- CsPdH3 in P6_3/mmc: r2SCAN hyperbolic spectral bandwidth Δ(ħω) 2.51 eV, mean interband ε″ (800–2500 nm) 3.6